Task: estimate the BLYP result for C15 HfV2 [Fd-3m].
Answer: V spin magnetic moment ms 0.00 Bohr magnetons

Q: What does rVV10 give for cubic GaV4Se8?
A: The V spin magnetic moment ms is 1.17 Bohr magnetons.